DFT (r2SCAN) predicts that Rb₂NiIO₆ [C2/m, No. 12] has a shortest I–O bond length of 1.86 Å, a shortest Ni–O bond length of 1.90 Å and a shortest Rb–O bond length of 3.04 Å. DFT (r2SCAN) predicts that ZnGa [C2/m, No. 12] has a Ga–Ga nearest-neighbor distance of 2.60 Å and a shortest Zn–Ga bond length of 2.61 Å. DFT (r2SCAN) predicts that PuAl₃ [Pm-3m, No. 221] has a shortest Pu–Al bond length of 3.01 Å. DFT (r2SCAN) gives BaPrNpO₆ [P-31c, No. 163] a shortest Np–O bond length of 2.02 Å, a shortest Pr–O bond length of 2.39 Å and a shortest Ba–O bond length of 2.73 Å. r2SCAN+U gives KMgUBr₆ [P-31c, No. 163] a shortest Mg–Br bond length of 2.70 Å, a shortest U–Br bond length of 2.93 Å and a shortest K–Br bond length of 3.30 Å. r2SCAN+rVV10 gives ZrSnCl₆ [R-3, No. 148] a shortest Zr–Cl bond length of 2.47 Å and a shortest Sn–Cl bond length of 2.83 Å. DFT (r2SCAN) predicts that Y₂Zr₂O₅Se₂ [I4/mmm, No. 139] has a shortest Zr–O bond length of 1.96 Å, a shortest Y–O bond length of 2.50 Å and a shortest Y–Se bond length of 2.97 Å. DFT (r2SCAN) predicts that Br-sodalite Na₄Al₃Si₃O₁₂Br has a shortest Si–O bond length of 1.62 Å, a shortest Al–O bond length of 1.74 Å, a shortest Na–O bond length of 2.33 Å and a shortest Na–Br bond length of 2.87 Å. DFT (r2SCAN) gives V5Ni [Cmmm] a V–V nearest-neighbor distance of 2.50 Å and a shortest V–Ni bond length of 2.53 Å. DFT (r2SCAN) predicts that La₂PtIn₃ [P6₃/mmc, No. 194] has a shortest Pt–In bond length of 2.86 Å and a La–La nearest-neighbor distance of 3.23 Å. r2SCAN+rVV10 gives K2Cu2Br5 [Ima2] a shortest Cu–Br bond length of 2.40 Å and a shortest K–Br bond length of 3.16 Å. DFT (r2SCAN) gives MgSb₂O₄ [P4₂/mbc, No. 135] a shortest Sb–O bond length of 1.93 Å and a shortest Mg–O bond length of 2.06 Å. DFT (r2SCAN) gives LaSF (lanthanum fluorosulfide) [P6₃/mmc, No. 194] a shortest La–F bond length of 2.49 Å and a shortest La–S bond length of 2.89 Å. DFT (r2SCAN) predicts that MgRhAs [P-62m, No. 189] has a shortest Rh–As bond length of 2.50 Å and a shortest Mg–As bond length of 2.75 Å. r2SCAN+rVV10 predicts that C₁₄H₁₁FN₂OS [P-1, No. 2] has a shortest C–S bond length of 1.67 Å. DFT (r2SCAN) predicts that Li₂Mg₂NiPtSn₂ [P-4m2, No. 115] has a shortest Li–Sn bond length of 2.70 Å, a shortest Ni–Sn bond length of 2.70 Å, a shortest Li–Mg bond length of 2.75 Å and a shortest Mg–Pt bond length of 2.75 Å. r2SCAN+U predicts that Ni₂Fe₃Nb(PO₄)₆ [R3, No. 146] has a shortest P–O bond length of 1.50 Å, a shortest Fe–O bond length of 1.91 Å, a shortest Nb–O bond length of 1.91 Å and a shortest Ni–O bond length of 2.08 Å. r2SCAN+rVV10 gives C12H12CuN4O4 [C2/c] a shortest N–H bond length of 1.01 Å, a shortest C–H bond length of 1.08 Å, a shortest C–O bond length of 1.25 Å, a shortest C–N bond length of 1.34 Å and a shortest Cu–O bond length of 1.99 Å. DFT (r2SCAN) gives Rh₂AuIn [Fm-3m, No. 225] a shortest Rh–Au bond length of 2.76 Å and a shortest Rh–In bond length of 2.76 Å. DFT (r2SCAN) gives BaPt₂Al₂ [I4/mmm, No. 139] a shortest Pt–Al bond length of 2.51 Å and a shortest Ba–Pt bond length of 3.43 Å. DFT (r2SCAN) predicts that Mg₅ZnGa [P4/mmm, No. 123] has a shortest Mg–Zn bond length of 2.74 Å, a shortest Mg–Ga bond length of 3.06 Å and a Mg–Mg nearest-neighbor distance of 3.06 Å. DFT (r2SCAN) gives Mg₁₄CoSn [P-6m2, No. 187] a shortest Mg–Co bond length of 2.98 Å, a Mg–Mg nearest-neighbor distance of 3.03 Å and a shortest Mg–Sn bond length of 3.13 Å. r2SCAN+U gives PbFeCr₂F₈ [P-1, No. 2] a shortest Cr–F bond length of 1.96 Å, a shortest Fe–F bond length of 2.03 Å and a shortest Pb–F bond length of 2.44 Å. r2SCAN+rVV10 predicts that Tl₆ReCl₁₂ [R-3, No. 148] has a shortest Re–Cl bond length of 2.33 Å and a shortest Tl–Cl bond length of 2.90 Å. r2SCAN+rVV10 predicts that C₁₃H₁₁BrF₃NO₄ [P-1, No. 2] has a shortest C–Br bond length of 1.89 Å. r2SCAN+rVV10 gives Cs₂P₂S₆ [Immm, No. 71] a shortest P–S bond length of 1.97 Å and a shortest Cs–S bond length of 3.60 Å. DFT (r2SCAN) gives Cs₂TiF₆ (cesium hexafluorotitanate) [Fm-3m, No. 225] a shortest Ti–F bond length of 1.87 Å and a shortest Cs–F bond length of 3.22 Å. r2SCAN+rVV10 gives LaI₂ (lanthanum diiodide) [I4/mmm, No. 139] a shortest La–I bond length of 3.37 Å. DFT (r2SCAN) predicts that Nb₅Pt₄Cu [P4/mmm, No. 123] has a shortest Nb–Cu bond length of 2.75 Å, a Nb–Nb nearest-neighbor distance of 2.80 Å and a Pt–Pt nearest-neighbor distance of 2.80 Å. DFT (r2SCAN) predicts that MgIr₇ [Fm-3m, No. 225] has an Ir–Ir nearest-neighbor distance of 2.72 Å and a shortest Mg–Ir bond length of 2.72 Å. DFT (r2SCAN) predicts that LiThBiS [P4/nmm] has a shortest Th–S bond length of 2.81 Å and a shortest Li–Bi bond length of 2.89 Å. DFT (r2SCAN) predicts that NbMoCr4 [F-43m] has a Cr–Cr nearest-neighbor distance of 2.42 Å, a shortest Mo–Cr bond length of 2.84 Å and a shortest Nb–Cr bond length of 2.84 Å.